U2CoS5 (C2/c)
functional: r2SCAN
remark: without LO-TO splitting
highest optical phonon frequency at Γ: 330 1/cm